NbO on 6H-SiC(0001) by r²SCAN -> interfacial energy per unit area (γ_int) -0.69 J m-2
ScGa/GaSb(110) Schottky contact by r²SCAN -> interfacial energy per unit area (γ_int) 0.59 J m-2
Au/BeTe(110) Schottky contact by r²SCAN -> interfacial energy per unit area (γ_int) 0.88 J m-2
MoIr/6H-SiC(0001) Schottky contact by r²SCAN -> interfacial energy per unit area (γ_int) 1.26 J m-2
Ta/AlGaSb2(001) Schottky contact by r²SCAN -> interfacial energy per unit area (γ_int) 0.82 J m-2
Ta2Si/InGaP2(001) Schottky contact by r²SCAN -> interfacial energy per unit area (γ_int) 0.87 J m-2
MoSi2/InP(110) Schottky contact by r²SCAN -> interfacial energy per unit area (γ_int) 1.72 J m-2
Pt5Ga3 on CdSe(0001) by r²SCAN -> interfacial energy per unit area (γ_int) 0.62 J m-2
Mg/diamond(111) Schottky contact by r²SCAN -> interfacial energy per unit area (γ_int) 2.80 J m-2
ZrB12/GaAs(110) Schottky contact by r²SCAN -> interfacial energy per unit area (γ_int) 1.58 J m-2
Mo3Si/InGaP2(001) Schottky contact by r²SCAN -> interfacial energy per unit area (γ_int) 0.78 J m-2
GdB2/GaN(10-10) Schottky contact by r²SCAN -> interfacial energy per unit area (γ_int) 0.55 J m-2
CuAl on InGaAs2(110) by r²SCAN -> interfacial energy per unit area (γ_int) 0.96 J m-2
Tm/AlSb(110) Schottky contact by r²SCAN -> interfacial energy per unit area (γ_int) -1.42 J m-2
RuB2/AlGaSb2(001) Schottky contact by r²SCAN -> interfacial energy per unit area (γ_int) 1.06 J m-2
Yb3Si5/GaAs(110) Schottky contact by r²SCAN -> interfacial energy per unit area (γ_int) 0.0833 J m-2